| Compound | Symmetry | System | Method | Remark | Result |
|---|---|---|---|---|---|
| tetragonal V4MnGa | P4/mmm, tetragonal | - | r2SCAN | - | energy above the convex hull 94 meV atom⁻¹; cohesion energy 4.29 eV per atom; total DOS at the Fermi energy 0.74 per eV per atom; Sommerfeld parameter γ from the bare DOS at EF 10.50 mJ/(mol K²); crystal density 6.56 g cm⁻³ |
| Ti2Bi | I4/mmm | - | r2SCAN | - | heat capacity Cv at 50 K 24.6 J/(mol K); heat capacity Cv at 100 K 50.1 J/(mol K); heat capacity Cv at 200 K 66.9 J/(mol K); heat capacity Cv at 298 K 71.1 J/(mol K); heat capacity Cv at 600 K 73.8 J/(mol K); heat capacity Cv at 1000 K 74.4 J/(mol K) |
| Zr3Cu6Ga5 | Immm | - | r2SCAN | - | energy above the convex hull 8 meV atom⁻¹; cohesion energy 4.30 eV per atom; total DOS at the Fermi energy 0.37 per eV per atom; Sommerfeld parameter γ from the bare DOS at EF 12.3 mJ/(mol K²); crystal density 7.93 g cm⁻³ |
| rhombohedral ZrTiN2 | R-3m, rhombohedral | - | r2SCAN | - | heat capacity Cv at 50 K 6.8 J/(mol K); heat capacity Cv at 100 K 28.0 J/(mol K); heat capacity Cv at 200 K 60.0 J/(mol K); heat capacity Cv at 298 K 76.8 J/(mol K); heat capacity Cv at 600 K 93.2 J/(mol K); heat capacity Cv at 1000 K 97.2 J/(mol K) |
| monoclinic BaRhAuBi2 | P21/m, monoclinic | - | r2SCAN+rVV10 | - | energy above the convex hull 56 meV atom⁻¹; cohesion energy 3.97 eV per atom; total DOS at the Fermi energy 0.43 per eV per atom; Sommerfeld parameter γ from the bare DOS at EF 5.00 mJ/(mol K²); crystal density 10.8 g cm⁻³; formation energy per atom including spin-orbit coupling -0.533 eV per atom |
| monoclinic AuSb5 | C2/m, monoclinic | - | r2SCAN+rVV10 | - | energy above the convex hull 51 meV atom⁻¹; cohesion energy 2.94 eV per atom; total DOS at the Fermi energy 0.42 per eV per atom; Sommerfeld parameter γ from the bare DOS at EF 5.94 mJ/(mol K²); crystal density 8.34 g cm⁻³; formation energy per atom including spin-orbit coupling 0.025 eV per atom |
| amorphous As31Ge13Se56 | - | - | r2SCAN+rVV10 | a learned potential made the glass | vibrational entropy at 300 K 4.85 k_B per atom; energy of zero-point motion 27.6 meV atom⁻¹ |
| orthorhombic Zr4PtN2 | Cmcm, orthorhombic | - | r2SCAN | - | energy above the convex hull 28 meV atom⁻¹; cohesion energy 6.93 eV per atom; total DOS at the Fermi energy 0.48 per eV per atom; Sommerfeld parameter γ from the bare DOS at EF 7.91 mJ/(mol K²); crystal density 8.85 g cm⁻³; formation energy per atom including spin-orbit coupling -1.499 eV per atom |
| rhombohedral Mg3ZrCo8 | R3m, rhombohedral | - | r2SCAN | - | energy above the convex hull 11 meV atom⁻¹; cohesion energy 4.12 eV per atom; total DOS at the Fermi energy 0.87 per eV per atom; Sommerfeld parameter γ from the bare DOS at EF 24.7 mJ/(mol K²); crystal density 6.55 g cm⁻³ |
| NbPd | P4/mmm | - | PBEsol+DMFT | - | γ 4.016 mJ/(mol K²) |
| trigonal RbCrTeO6 | P312, trigonal | - | PBEsol+DMFT | - | γ 44.010 mJ/(mol K²) |
| Ba2NiZn4 | I4/mmm | - | r2SCAN | - | energy above the convex hull 86 meV atom⁻¹; cohesion energy 2.23 eV per atom; total DOS at the Fermi energy 0.70 per eV per atom; Sommerfeld parameter γ from the bare DOS at EF 11.55 mJ/(mol K²); crystal density 5.23 g cm⁻³ |
| LaSc3TiS8 | R-3m | - | a learned potential, quasi-harmonic to first order, at constant pressure, without any electrons' part, on a structure that the potential relaxed and DFT didn't | - | heat capacity at constant pressure at 300 K by a learned potential 295 J/(mol K) |
| orthorhombic V2Ni5Ru | Pbam, orthorhombic | - | r2SCAN | - | energy above the convex hull 14 meV atom⁻¹; cohesion energy 5.07 eV per atom; total DOS at the Fermi energy 0.41 per eV per atom; Sommerfeld parameter γ from the bare DOS at EF 7.68 mJ/(mol K²); crystal density 9.11 g cm⁻³ |
| monoclinic C2H3K2O5P | P21/c, monoclinic | - | r2SCAN+rVV10 | - | heat capacity Cv at 50 K 46 J/(mol K); heat capacity Cv at 100 K 95 J/(mol K); heat capacity Cv at 200 K 144 J/(mol K); heat capacity Cv at 298 K 178 J/(mol K); heat capacity Cv at 600 K 243 J/(mol K); heat capacity Cv at 1000 K 281 J/(mol K) |
| Sr2GdCu2RuO8 | P4/mmm | - | r2SCAN | - | energy above the convex hull 22 meV atom⁻¹; cohesion energy 5.29 eV per atom; total DOS at the Fermi energy 0.02 per eV per atom; Sommerfeld parameter γ from the bare DOS at EF 0.7 mJ/(mol K²); crystal density 6.71 g cm⁻³ |
| monoclinic Ba2Ag5Ga4 | C2/m, monoclinic | - | r2SCAN | - | energy above the convex hull 111 meV atom⁻¹; cohesion energy 2.92 eV per atom; total DOS at the Fermi energy 0.46 per eV per atom; Sommerfeld parameter γ from the bare DOS at EF 11.9 mJ/(mol K²); crystal density 6.86 g cm⁻³ |
| Rb2TiP2 | Ibam | - | r2SCAN+rVV10 | - | heat capacity Cv at 50 K 51.5 J/(mol K); heat capacity Cv at 100 K 81.5 J/(mol K); heat capacity Cv at 200 K 107.0 J/(mol K); heat capacity Cv at 298 K 115.5 J/(mol K); heat capacity Cv at 600 K 122.0 J/(mol K); heat capacity Cv at 1000 K 124.0 J/(mol K) |
| Nb2CrMn | Fm-3m | - | r2SCAN | - | min. optical phonon freq. at Γ (imag. as negative) 236.9 cm⁻¹; linear CTE α_avg (300 K) 5.957 ppm/°C; macroscopic Grüneisen parameter at room temperature 1.502; Cp at room temperature 93.80 J/(mol K); S at 298.15 K 106.24 J/(mol K) |
| tetragonal NdAg2Ge2 | I4/mmm, tetragonal | - | r2SCAN, quasi-harmonic to first order, at constant pressure, with the electrons' part, if any | - | r2SCAN-calculated heat capacity Cp at room temperature 125.0 J/(mol K) |
| orthorhombic Ti4ZnSn | Pmmn, orthorhombic | - | r2SCAN | - | energy above the convex hull 101 meV atom⁻¹; cohesion energy 4.13 eV per atom; total DOS at the Fermi energy 0.39 per eV per atom; Sommerfeld parameter γ from the bare DOS at EF 5.46 mJ/(mol K²); crystal density 6.01 g cm⁻³; formation energy per atom including spin-orbit coupling -0.215 eV per atom |
| orthorhombic Sc3NiAg | Fmmm, orthorhombic | - | r2SCAN | - | energy above the convex hull 87 meV atom⁻¹; cohesion energy 4.16 eV per atom; total DOS at the Fermi energy 0.82 per eV per atom; Sommerfeld parameter γ from the bare DOS at EF 9.70 mJ/(mol K²); crystal density 5.10 g cm⁻³ |
| orthorhombic Ba2SnGe3 | Fmmm, orthorhombic | - | r2SCAN | - | energy above the convex hull 103 meV atom⁻¹; cohesion energy 3.71 eV per atom; total DOS at the Fermi energy 0.43 per eV per atom; Sommerfeld parameter γ from the bare DOS at EF 6.12 mJ/(mol K²); crystal density 5.50 g cm⁻³; formation energy per atom including spin-orbit coupling -0.546 eV per atom |
| tetragonal Ba2MnO3F | P4/nmm, tetragonal | - | r2SCAN+U | - | S_vib at 50 K 16.1 J/(mol K); S_vib at 100 K 56.7 J/(mol K); S_vib at 200 K 133.7 J/(mol K); S_vib at 298 K 192.5 J/(mol K); S_vib at 600 K 306.6 J/(mol K); S_vib at 1000 K 394.1 J/(mol K) |
| hexagonal Sc10In3Bi3 | P-62m, hexagonal | - | r2SCAN | - | energy above the convex hull 1 meV atom⁻¹; cohesion energy 4.00 eV per atom; total DOS at the Fermi energy 0.48 per eV per atom; Sommerfeld parameter γ from the bare DOS at EF 17.9 mJ/(mol K²); crystal density 6.12 g cm⁻³; formation energy per atom including spin-orbit coupling -0.590 eV per atom |
| orthorhombic YNi5Ge2 | Immm, orthorhombic | - | r2SCAN | - | energy above the convex hull 54 meV atom⁻¹; cohesion energy 4.81 eV per atom; total DOS at the Fermi energy 0.59 per eV per atom; Sommerfeld parameter γ from the bare DOS at EF 11.20 mJ/(mol K²); crystal density 7.95 g cm⁻³ |
| monoclinic Co2GaAs | P21, monoclinic | double counting: fixed, bands: r2scan, kelvin: 600 | r2SCAN+DMFT at 600 K with a fixed double counting | - | magnetic-ion contribution to the states at the poorer edge of the DMFT gap (0 if there is no gap or a wide band sets it) 0.00 %; electronic heat capacity coefficient by DMFT 2.0 mJ/(mol K²) |
| hexagonal SrPt3Ag2 | P6/mmm, hexagonal | - | r2SCAN | - | energy above the convex hull 54 meV atom⁻¹; cohesion energy 4.56 eV per atom; total DOS at the Fermi energy 0.31 per eV per atom; Sommerfeld parameter γ from the bare DOS at EF 4.38 mJ/(mol K²); crystal density 12.6 g cm⁻³; formation energy per atom including spin-orbit coupling -0.441 eV per atom |
| NiAs-type NbS | P63/mmc, hexagonal | - | PBEsol+DMFT | - | γ 3.588 mJ/(mol K²) |
| NaCl-type ScBi | - | - | r2SCAN+rVV10, quasi-harmonic to first order, at constant pressure, with the electrons' part, if any | - | r2SCAN-calculated heat capacity Cp at room temperature 49.0 J/(mol K) |
| V5Mn4Co | P4/mmm | - | r2SCAN | - | energy above the convex hull 36 meV atom⁻¹; cohesion energy 4.28 eV per atom; total DOS at the Fermi energy 0.51 per eV per atom; Sommerfeld parameter γ from the bare DOS at EF 12.0 mJ/(mol K²); crystal density 6.88 g cm⁻³ |
| hexagonal Sc2ZrB6 | P6/mmm, hexagonal | - | r2SCAN | - | energy above the convex hull 2 meV atom⁻¹; cohesion energy 6.61 eV per atom; total DOS at the Fermi energy 0.25 per eV per atom; Sommerfeld parameter γ from the bare DOS at EF 5.31 mJ/(mol K²); crystal density 4.48 g cm⁻³ |